Simulation summary

Within r2SCAN+rVV10, Na₃BiCl₆ (C2, no. 5) is found to have a computed energy band gap of 4.4 eV.

Ac₄O₂Se₃F₂ (P3̄m1, no. 164) was studied in DFT (r2SCAN), where its average Bader volume of Ac equals 23.3 Å^3, its average Bader volume of O equals 17.2 Å^3, its average Bader volume of Se equals 34.4 Å^3 and its average Bader volume of F equals 12.5 Å^3.